1. BaIn2Te2 (space group #166): rev-vdW-DF2 unit-cell volume (hexagonal axes, Z = 3) 550.8 Å³
2. NaFe3H6 (space group #12): r²SCAN unit cell volume (20 atoms) 188.8 Å³
3. zinc-blende GaSb: PW91 unit cell volume 239.0 Å³, number of atoms in the cell 8
4. CuN4O10 (space group #11): r2SCAN+U+rVV10 unit cell volume 345.0 Å³, number of atoms in the cell 30
5. zinc-blende SnGe: SCAN unit cell volume 230.5 Å³, number of formula units Z 4
6. CdIn2PbAs4 (space group #121): HSE volume of the unit cell 466.8 Å³, number of atoms in the cell 16, volume per atom 29.17 Å³
7. Ta2CSeTe (space group #8): HSE06+D3(BJ) unit cell volume 170.3 Å³, number of formula units Z 2, volume per atom 17.03 Å³
8. cubic BaTiO3: GGA-PBE cell volume V (Z = 1) 65.60 Å³
9. MoB2 (space group #194): GGA-PBE volume of the unit cell (12 atoms) 110.1 Å³
10. BaAg2Bi2O6 (space group C2/m): r²SCAN cell volume V 444.2 Å³, number of atoms in the cell 22
11. AlB3P4 (space group P-6m2): PBE+D3 volume of the unit cell (8 atoms) 149.2 Å³, volume per atom 18.64 Å³
12. U4Si3 (space group #12): r²SCAN volume of the conventional unit cell 527.8 Å³, number of atoms in the cell 28, volume per atom 18.85 Å³